DFT (PBE) run on L12 HfIr3 finished: cell volume (4 atoms) = 62.27 Å³
r²SCAN+rVV10 run on monoclinic Tl2NpO2Cl4 (space group C2/m) finished: cell volume (Z = 2) = 439.9 Å³
hybrid DFT (HSE06) run on tetragonal BaCuTeF (space group P4/nmm) finished: cell volume = 186.2 Å³, number of atoms in the cell = 8, volume per atom = 23.28 Å³
DFT (r2SCAN) run on hexagonal GdThSi4 (space group P6/mmm) finished: cell volume = 118.8 Å³, number of atoms in the cell = 6